Zn2TeSe (Cm) | r2SCAN and r2SCAN+rVV10 (remark: signs depend on the cell's orientation) | purely electronic Pockels coefficient r11 -2.99 pm/V | purely electronic Pockels coefficient r23 2.38 pm/V | purely electronic Pockels coefficient r42 2.39 pm/V | purely electronic Pockels coefficient r53 1.70 pm/V | purely electronic Pockels coefficient r31 1.71 pm/V | purely electronic Pockels coefficient r33 -1.36 pm/V
Y3Sc3AsSe5 (Cm) | PET-MAD-S 1.6 (machine-learned potential) | G_Hill 39.80 GPa | Young's modulus (Voigt–Reuss–Hill average) 101.6 GPa | VRH Poisson's ratio 0.277 | longitudinal wave velocity of the polycrystalline aggregate 4.879 km/s | speed of sound (shear waves, polycrystal) 2.710 km/s | Debye temperature from elastic wave velocities 319.5 K
La3Mn2Sn7 (Cmmm) | r2SCAN | V_zz(Mn) 0.68 ×10²¹ V/m² | asymmetry parameter of the electric field gradient at Mn 0.14 | abs(C_Q) for Mn 5.44 MHz | highest-frequency Mn NQR line 1.63 MHz
Ba2InGaO5 (Imma) | GW (G₀W₀@r2SCAN) | theoretical smallest direct gap 3.38 eV | spectral weight of the quasiparticle peak at the VBM 0.78 | spectral weight of the quasiparticle peak at the CBM 0.84 | theoretical SOC-corrected band gap 3.38 eV | theoretical direct gap E_g,dir with spin-orbit coupling included 3.38 eV
Pt3CuAs8 (R-3) | r2SCAN | real part of the dielectric constant at a wavelength of 633 nm 14 | imaginary permittivity ε″ at 633 nm 24
CaRuRhC2 (I-4m2) | r2SCAN | abs(C_Q) for Ru 89.0 MHz | highest-frequency Ru NQR line 26.7 MHz | V_zz(Rh) 7.93 ×10²¹ V/m² | asymmetry parameter of the electric field gradient at Rh 0.00 | V_zz(C) -0.54 ×10²¹ V/m² | asymmetry parameter of the electric field gradient at C 0.33
Sr4CaAu2O8 (I4/mmm) | HSE06 | electronic dielectric constant 4.09 | RI 2.02 | birefringence Δn 0.146 | sub-bandgap reflectance 0.115 | electronic part of the polarisability (α_el) 26.6 Å³ per formula unit
amorphous Ge6Sb40Te54 | r2SCAN+rVV10 (remark: a learned potential made the glass) | density ρ 5.78 g/cc
β-Ga2O3 (C2/m), S_O-N_O pair | HSE06 (remark: N_O–S_O(+5) may not be converged; the host may rearrange around N_O–S_O(+5)) | metastable E(+5/+4) - E_VBM 1.27 eV | metastable E_CBM - E(+5/+4) 2.91 eV
SmAgSi (P-62m) | r2SCAN | V_zz(Ag) -1.54 ×10²¹ V/m² | asymmetry parameter of the electric field gradient at Ag 0.24
VW2Cr (P4/mmm) | r2SCAN | bare plasma frequency ω_pl 6.09 eV | rms electron group velocity at E_F 7.28 ×10⁵ m/s | electrical resistivity times electron MFP 10.3 ×10⁻¹⁶ Ω m² | lowest free-carrier plasma energy 6.04 eV | plasma frequency along the direction where it is highest 6.21 eV | electrical resistivity times electron mean free path (ρ·λ) for transport along the best axis 10.2 ×10⁻¹⁶ Ω m²
Cu2HgGeTe2Se2 (C2), Sb_Ge | r2SCAN+rVV10 with HSE06 band edges | E(+1/0) - E_VBM 0.42 eV | E_CBM - E(+1/0) 0.00 eV
amorphous B12Fe66P22 | r2SCAN (remark: a learned potential made the glass) | density ρ 6.776 g/cc | mean coordination number ⟨r⟩ 11.345 | average nearest-neighbor bond length 2.470 Å | formation energy per atom -0.109 eV atom⁻¹
SmMgIn (P-62m) | r2SCAN with spin–orbit coupling (remark: The undoped crystal's own electrons and holes change the coefficient by 10 μV/K or more up to 10²⁰ per cm³ at 300 K, up to 10²¹ at 600 K and up to 10²¹ at 900 K, and the second set's often at heavier doping and lower temperature too. Those values, of which some even have their sign reversed, hang on the overlap, and on giving electrons and holes the same relaxation time. r2SCAN can close a real gap. In the DFT code and without spin-orbit coupling, HSE06 gives these bands no gap) | undoped electrical conductivity over relaxation time at 300 K 41 ×10¹⁸ per Ω m s | undoped electrical conductivity over relaxation time at 600 K 41 ×10¹⁸ per Ω m s | undoped electrical conductivity over relaxation time at 900 K 44 ×10¹⁸ per Ω m s
ScCu2Zn (Fm-3m) | mBEEF | atomic volume 15 Å3/atom
RbDy(SO4)2 (Pnna) | r2SCAN | elastic modulus c44 15.3 GPa | elastic modulus c55 44.6 GPa | elastic modulus c66 12.7 GPa